DFT results

When LuNi5 (10-10) (P6/mmm) is calculated with r²SCAN (remark: on the LuNi side of (10−10), next to Lu and Ni), the r²SCAN co-adsorption energy of adjacent H2O fragments is -3.12 eV.
When the (0001) surface of Zr17N18 (R-3m) is calculated with r²SCAN (remark: on (0001), O next to Zr, H to N), the r²SCAN co-adsorption energy of adjacent H2O fragments is -1.54 eV.